First-principles data

Calculations on MgVS2 (space group R-3m) with r²SCAN+rVV10 yield a total magnetic moment of 0.00 μB/formula unit.